Computed values

Within HSE, the I_Se defect (3-fold site) in γ-Sr2GeSe4 (substituted fraction x = 1/16) is found to have a substitution energy of 0.88 eV.
Within HSE, the Ag_Mg defect in geikielite (magnesium titanium trioxide) (R-3) (substituted fraction x = 1/8) (remark: doubtful: it includes the strain energy of another functional's geometry) is found to have a substitution energy of 7.09 eV.
Within HSE, the Cd_Al defect in L12 Pt3Al (substituted fraction x = 1/8) is found to have a substitution energy of 2.37 eV.
Within r²SCAN, the Al_Sn defect in SnSb4Se7 (P2_1/m) (substituted fraction x = 1/4) (remark: doubtful: it includes the strain energy of another functional's geometry) is found to have a substitution energy of -0.06 eV.
Within HSE, the Si_N defect (site 1 of 3) in Ga3AlN3P (Pm) (substituted fraction x = 1/12) (remark: doubtful: it includes the strain energy of another functional's geometry) is found to have a substitution energy of 4.04 eV.
The Ge_Si defect (5-fold site) in Sr2Au4ZnSi3 (C222) (substituted fraction x = 1/9) was studied in r²SCAN, where its substitution energy equals -0.04 eV.
Lu substituting for La (site 1 of 2) in La2TaNbO8 (P2) (1 in 4) was studied in WC (remark: doubtful: it includes the strain energy of another functional's geometry), where its substitution energy equals 0.29 eV.
Within GGA-PBEsol, the Pd_S defect in orthorhombic indium(II) sulfide (substituted fraction x = 1/16) is found to have a substitution energy of 1.43 eV.
The Cl_Se defect (site 2 of 2) in Pb4SSe3 (P4/mmm) (substituted fraction x = 1/12) was studied in SevenNet-l3i5 (machine-learned potential), where its substitution energy equals -0.65 eV.
Within GGA-PBEsol, Se substituting for Pb in pyrite-type PbO2 (Pa-3) (1 in 8) is found to have a substitution energy of 1.30 eV.
Within optB88-vdW, the Al_S defect (site 2 of 3) in hafnium trisulphide (HfS3) (P2_1/m) (substituted fraction x = 1/24) (remark: doubtful: it includes the strain energy of another functional's geometry) is found to have a substitution energy of 0.26 eV.
The Ga_Al defect in AlBP2 (Pmn2_1) (substituted fraction x = 1/8) was studied in GGA-PBEsol, where its substitution energy equals 0.26 eV.
The Y_Sc defect (10-fold site) in Sc2RuZn4 (P4/nmm) (substituted fraction x = 1/8) was studied in r²SCAN+SOC, where its substitution energy equals 0.83 eV.
Within r²SCAN, the Sb_Cu defect (site 1 of 2) in kesterite copper zinc tin selenide (substituted fraction x = 1/8) (remark: doubtful) is found to have a substitution energy of 2.84 eV.
Within r²SCAN+SOC, the Cl_Se defect in Hg2Zn2SeTe3 (R3m) (substituted fraction x = 1/4) (remark: doubtful: it includes the strain energy of another functional's geometry) is found to have a substitution energy of 0.37 eV.
Ta substituting for Sr in SrRh2B2 (Fddd) (1 in 8) was studied in HSE, where its substitution energy equals 4.21 eV.
Within r²SCAN+D3(BJ), the As_S defect in Zn3SSe2 (Cc) (substituted fraction x = 1/6) (remark: doubtful: it includes the strain energy of another functional's geometry) is found to have a substitution energy of 2.75 eV.
S substituting for N in Ti5Ge3N (P63/mcm) (1 in 4) was studied in r²SCAN, where its substitution energy equals 1.06 eV.
Within HSE, the Se_S defect (next to 5 Cd and 1 Sn) in Cd3SnS4 (P4/mmm) (substituted fraction x = 1/16) is found to have a substitution energy of 0.06 eV.
The Zn_Cu defect in Cu2HgGeSSe3 (Cm) (substituted fraction x = 1/8) was studied in MACE-MPA-0 (machine-learned potential), where its substitution energy equals -0.52 eV.
The Te_Mg defect in magnesium carbodiimide (MgCN2) (R-3m) (substituted fraction x = 1/8) was studied in r²SCAN, where its substitution energy equals 7.55 eV.
Within HSE, Ge substituting for O in Li2O (Fm-3m) (1 in 16) (remark: doubtful: it includes the strain energy of another functional's geometry) is found to have a substitution energy of 10.52 eV.
Within r²SCAN, Ta substituting for Hf (next to 3 N) in Hf3Zr3CN3 (Cm) (1 in 9) is found to have a substitution energy of 0.65 eV.
Zr substituting for V in Nb2VMo (F-43m) (1 in 8) was studied in r²SCAN, where its substitution energy equals 0.55 eV.
The Sb_Sn defect (site 4 of 5) in Sn7Ge2Si7 (P2) (substituted fraction x = 1/14) was studied in SevenNet-l3i5 (machine-learned potential), where its substitution energy equals 0.28 eV.
Within MACE-MPA-0 (machine-learned potential), Cd substituting for Hg in Li2HgSnTe4 (I-42m) (1 in 4) is found to have a substitution energy of -0.65 eV.
Within r²SCAN, the Pb_Ga defect (site 1 of 4) in Ga6P5Sb (Cm) (substituted fraction x = 1/18) is found to have a substitution energy of 1.74 eV.
Within r²SCAN+SOC, Mg substituting for In (site 1 of 3) in In3GaAl3P7 (R3m) (1 in 9) (remark: doubtful: it includes the strain energy of another functional's geometry) is found to have a substitution energy of 0.20 eV.
Within AM05, the Pb_Hg defect in β-mercury(II) sulfide (substituted fraction x = 1/16) is found to have a substitution energy of -0.13 eV.
The Mn_Pd defect in L12 Pd3Sn (Pm-3m) (substituted fraction x = 1/24) was studied in mBEEF (remark: doubtful: it includes the strain energy of another functional's geometry), where its substitution energy equals -0.12 eV.
Within GGA-PBEsol, the Cu_Zn defect in BeZnS2 (Pna2_1) (substituted fraction x = 1/8) is found to have a substitution energy of 1.84 eV.
The Pb_In defect (site 1 of 2) in InAlP2 (Aem2) (substituted fraction x = 1/8) was studied in PET-MAD-S 1.6 (machine-learned potential), where its substitution energy equals 1.42 eV.